Calculated properties

Q: What does DFT-PBEsol give for AgAlTe2 (P-4m2)?
A: The unit cell volume is 119.7 Å³ and the number of formula units Z is 1.

Q: What does DFT-r2SCAN give for Ni4AgAuSn8 (C2/m)?
A: The unit cell volume is 554.2 Å³, the number of atoms in the cell is 28 and the volume per atom is 19.79 Å³.

Task: estimate the DFT-PBEsol result for TiMo3 (P4/mmm).
Answer: volume of the conventional unit cell (Z = 1) 60.90 Å³

Q: What does OFR2 give for IrCoRhAl4 (Amm2)?
A: The cell volume is 196.2 Å³ and the number of formula units Z is 2.

Q: What does DFT-r2SCAN give for CaFeON (C2)?
A: The conventional cell volume (16 atoms) is 209.6 Å³.

Task: estimate the r2SCAN+rVV10 result for TbBi (Fm-3m).
Answer: volume of the conventional unit cell 249.7 Å³, number of atoms in the cell 8 and volume per atom 31.21 Å³

Q: What does PET-OMAD-S+D3(BJ) (machine-learned potential) give for CaBe2As2 (P-3m1)?
A: The cell volume V (Z = 1) is 82.81 Å³.

Q: What does DFT-PBE give for YbPt2Sb (P63/mmc)?
A: The conventional cell volume is 165.3 Å³ and the number of formula units Z is 2.

Q: What does optB88-vdW give for Tb3Fe5O12 garnet?
A: The unit cell volume (Z = 8) is 1904 Å³ and the volume per atom is 11.90 Å³.

Q: What does DFT-r2SCAN give for Ag2BeSiO4 (P1)?
A: The cell volume V (Z = 3) is 268.3 Å³.

Task: estimate the DFT-r2SCAN result for Co2Al5 (C2/m).
Answer: volume of the conventional unit cell (Z = 2) 181.9 Å³

Task: estimate the PET-OMat-S (machine-learned potential) result for LiTaOsSn (F-43m).
Answer: unit cell volume (Z = 4) 256.8 Å³ and volume per atom 16.05 Å³

Q: What does DFT (LDA) give for KScO2 (R-3m)?
A: The unit-cell volume (hexagonal axes, Z = 3) is 154.6 Å³ and the volume per atom is 12.88 Å³.

Task: estimate the DFT-r2SCAN result for Rh5CoAl6 (Cmmm).
Answer: unit cell volume 310.0 Å³ and number of atoms in the cell 24

Task: estimate the DFT-HSE06 result for PbHfO3 (Amm2).
Answer: unit cell volume (Z = 4) 284.0 Å³

Q: What does DFT-r2SCAN give for HgGeTeO6 (P312)?
A: The conventional cell volume (Z = 1) is 111.5 Å³.

Task: estimate the DFT-r2SCAN result for Sc2Mg3 (P4/mmm).
Answer: volume of the unit cell (10 atoms) 231.1 Å³ and volume per atom 23.11 Å³

Task: estimate the MACE-MPA-0 (machine-learned potential) result for antifluorite K2O (Fm-3m).
Answer: unit cell volume 276.1 Å³ and number of atoms in the cell 12

Q: What does DFT-r2SCAN give for Cs2Au2BeAs2 (C2/m)?
A: The cell volume is 493.4 Å³ and the number of atoms in the cell is 14.

Q: What does DFT-PBE give for bcc K?
A: The unit cell volume is 144.2 Å³ and the number of atoms in the cell is 2.

Q: What does DFT-r2SCAN give for Ir2O5 (C2/c)?
A: The cell volume (Z = 4) is 296.5 Å³.

Task: estimate the DFT-r2SCAN result for Na3CdH5 (I4/mcm).
Answer: unit cell volume 491.1 Å³ and number of atoms in the cell 36

Q: What does DFT-PBE give for WCoNi2Si8 (P2/m)?
A: The unit cell volume (Z = 1) is 169.5 Å³ and the volume per atom is 14.12 Å³.

Task: estimate the r2SCAN+rVV10 result for AgInSiS4 (I-4).
Answer: unit-cell volume (14 atoms) 330.7 Å³

Task: estimate the DFT-r2SCAN result for Bi2FeGaO6 (R3).
Answer: volume of the unit cell (hexagonal axes, Z = 3) 371.1 Å³

Task: estimate the SevenNet-0+D3(BJ) (machine-learned potential) result for ZrSiN2O (Cc).
Answer: unit-cell volume (Z = 4) 313.1 Å³

Q: What does DFT-r2SCAN give for Cu6RhO8 (P-1)?
A: The unit cell volume (Z = 1) is 159.0 Å³.

Q: What does DFT-HSE06 give for Cs2Rb2K4Pd3PtTe8 (P1)?
A: The unit cell volume is 709.0 Å³ and the number of atoms in the cell is 20.

Q: What does DFT-PBE give for ZnCrO4 (Cmcm)?
A: The volume of the conventional unit cell is 301.9 Å³, the number of formula units Z is 4 and the volume per atom is 12.58 Å³.

Q: What does HSE06+D3 give for Ag2BeSnS4 (I-4)?
A: The unit cell volume is 325.8 Å³ and the number of formula units Z is 2.

Q: What does HSE06+D3 give for CSe2 (Pnma)?
A: The unit cell volume (12 atoms) is 401.3 Å³.

Q: What does PET-OMat-S (machine-learned potential) give for Lu3Sc5S (P-62m)?
A: The conventional cell volume (9 atoms) is 216.7 Å³ and the volume per atom is 24.07 Å³.